formula & symmetry & theory & result \\
\hline
ordered VCoSi$_{0.25}$Ge$_{0.75}$ & P$\bar{4}$3m & PBEsol & average volume per atom 13.3 A^3/atom \\
F-samarium disilicate & - & r2SCAN & splitting of the top two valence bands 0.00 eV \\